DFT results

| Formula | Space group | Case | Functional | Lattice thermal conductivity within one 100 nm grain (a) [W/(m K)] | Lattice thermal conductivity within one 100 nm grain (b) [W/(m K)] | Lattice thermal conductivity within one 100 nm grain (c) [W/(m K)] |
|---|---|---|---|---|---|---|
| rhombohedral Zn3Al2Se6 | R3 | T/K = 600 | r2SCAN meta-GGA | 1.8 | 1.8 | 1.9 |
| orthorhombic ordered Cd0.5Zn0.5Te0.5Se0.5 | I2_12_12_1 | T/K = 300 | r²SCAN+rVV10 | 2.4 | 2.3 | 1.8 |